DFT results

We ran r2SCAN on Ga on Zn's site next to a vacancy of O in InGaZnO4 (P2/m) (an ordered alloy) and found that its metastable (3+/2+) level relative to the valence band maximum is 1.37 eV and its metastable (2+/+) level relative to the valence band maximum is 0.95 eV.

When the aluminum–scandium complex (Al_Hf–Sc_Hf) in HfZrO4 (Pc) (chemically ordered alloy) is calculated with r2SCAN, the metastable (-/2-) level relative to the valence band maximum is 0.65 eV.

We ran HSE06 on germanium at the aluminum position in α-Al2O3 (R-3c) (remark: some electrons of Ge_Al(-3) may be the host's own) and found that its metastable (2-/3-) level relative to the valence band maximum is 7.78 eV and its metastable (2-/3-) level's depth below the conduction band minimum is 0.33 eV.

We ran r2SCAN on a vacancy of O next to interstitial H in wurtzite BeO (P63mc) and found that its metastable acceptor ionization energy (0/-) is 6.08 eV, its metastable (-/2-) level relative to the valence band maximum is 7.82 eV and its metastable (2-/3-) level relative to the valence band maximum is 7.49 eV.

When the antimony–chlorine complex (Sb_Si–Cl_i) in Si is calculated with r2SCAN, the metastable (+/0) level relative to the valence band maximum is 0.37 eV.

When the arsenic–vacancy complex (As_Te–V_Cd) in CdTe is calculated with r2SCAN (remark: As_Te–v_Cd(+2) can rearrange into a lower defect; As_Te–v_Cd can rearrange into a lower defect), the metastable (2+/+) level relative to the valence band maximum is 0.37 eV.

When fluorine at the oxygen position in zircon-type ZrSiO4 is calculated with r2SCAN (remark: the host may rearrange around F_O(-1)), the metastable acceptor ionization energy (0/-) is 4.23 eV.

When Mg on Hf's site next to a vacancy of O in HfO2 (Pca21) is calculated with r2SCAN, the metastable (+/0) level relative to the valence band maximum is 0.03 eV, the metastable (2-/3-) level relative to the valence band maximum is 5.05 eV and the metastable (3-/4-) level relative to the valence band maximum is 4.70 eV.

We ran HSE06 on the carbon–zinc complex (C_P–Zn_In) in InP and found that its metastable (+/0) level relative to the valence band maximum is 0.27 eV and its metastable donor ionization energy (+/0) is 1.08 eV.

We ran r2SCAN on magnesium at the zirconium position in m-ZrO2 and found that its metastable acceptor ionization energy (0/-) is 0.77 eV and its metastable (-/2-) level relative to the valence band maximum is 0.36 eV.

We ran r2SCAN on the calcium–phosphorus complex (Ca_Ga–P_N) in GaN (remark: Ca_Ga–P_N can rearrange into a lower defect) and found that its metastable (2+/+) level relative to the valence band maximum is -0.26 eV.

When F on O's site next to a vacancy of O in wurtzite ZnO (P63mc) is calculated with HSE06, the metastable (3+/2+) level relative to the valence band maximum is 1.54 eV, the metastable (3+/2+) level's depth below the conduction band minimum is 0.99 eV, the metastable (2+/+) level relative to the valence band maximum is 0.84 eV and the metastable (2+/+) level's depth below the conduction band minimum is 1.69 eV.

When interstitial hydrogen in ZnTe is calculated with r2SCAN, the metastable (+/0) level relative to the valence band maximum is 1.22 eV and the metastable acceptor ionization energy (0/-) is 0.42 eV.

When a vacancy of In next to interstitial H in bixbyite In2O3 (Ia-3) is calculated with r2SCAN (remark: the host may rearrange around v_In–H_i(+1)), the metastable (+/0) level relative to the valence band maximum is 0.92 eV.

When the nitrogen–nitrogen complex (N_O–N_O) in α-quartz GeO2 (P3_121) is calculated with HSE06, the metastable acceptor ionization energy (0/-) is 4.51 eV, the metastable (0/-) level's depth below the conduction band minimum is 0.96 eV, the metastable (-/2-) level relative to the valence band maximum is 4.22 eV and the metastable (-/2-) level's depth below the conduction band minimum is 1.25 eV.

When germanium at the lanthanum position in A-La2O3 is calculated with r2SCAN, the metastable (+/0) level relative to the valence band maximum is 3.18 eV, the metastable acceptor ionization energy (0/-) is 2.09 eV, the metastable (-/2-) level relative to the valence band maximum is 4.14 eV and the metastable (2-/3-) level relative to the valence band maximum is 3.47 eV.

When the calcium–lithium complex (Ca_Al–Li_Al) in AlN is calculated with HSE06, the metastable acceptor ionization energy (0/-) is 1.69 eV, the metastable (0/-) level's depth below the conduction band minimum is 3.91 eV, the metastable (-/2-) level relative to the valence band maximum is 1.63 eV and the metastable (-/2-) level's depth below the conduction band minimum is 3.96 eV.

We ran HSE06 on the germanium–vacancy complex (Ge_Y–V_O) in cubic Y2O3 and found that its metastable (3+/2+) level relative to the valence band maximum is 3.22 eV, its metastable (3+/2+) level's depth below the conduction band minimum is 2.44 eV, its metastable (2+/+) level relative to the valence band maximum is 2.22 eV, its metastable (2+/+) level's depth below the conduction band minimum is 3.44 eV, its metastable (+/0) level relative to the valence band maximum is 4.31 eV and its metastable donor ionization energy (+/0) is 1.35 eV.

When the vacancy–hydrogen complex (V_C–H_i) in 4H-SiC is calculated with r2SCAN, the metastable (3+/2+) level relative to the valence band maximum is 0.40 eV and the metastable (2+/+) level relative to the valence band maximum is 0.40 eV.

When the carbon–vacancy complex (C_N–V_B) in hexagonal BN is calculated with HSE06 (remark: C_N–v_B(0) can rearrange into a lower defect; C_N–v_B can rearrange into a lower defect), the metastable acceptor ionization energy (0/-) is 2.50 eV and the metastable (0/-) level's depth below the conduction band minimum is 3.05 eV.

We ran r2SCAN on the gallium–vacancy complex (Ga_Sb–V_Sb) in GaSb (remark: Ga_Sb–v_Sb(-3) can rearrange into a lower defect; the host may rearrange around Ga_Sb–v_Sb(-3); Ga_Sb–v_Sb can rearrange into a lower defect) and found that its metastable (2-/3-) level relative to the valence band maximum is 0.33 eV.

We ran HSE06 on the phosphorus–carbon complex (P_C–C_i) in C (Fd-3m) (remark: P_C–C_i(+1) is lower with its parts further apart; P_C–C_i(0) is lower with its parts further apart) and found that its metastable (+/0) level relative to the valence band maximum is 2.19 eV and its metastable donor ionization energy (+/0) is 3.12 eV.

We ran HSE06 on the beryllium–nitrogen complex (Be_Ga–N_O) in beta-Ga2O3 (C2/m) (remark: Be_Ga–N_O(+1) is lower with its parts further apart) and found that its metastable (+/0) level relative to the valence band maximum is 2.17 eV and its metastable donor ionization energy (+/0) is 2.01 eV.

When the silicon–tellurium complex (Si_Ga–Te_As) in GaAs is calculated with r2SCAN, the metastable (+/0) level relative to the valence band maximum is 0.72 eV.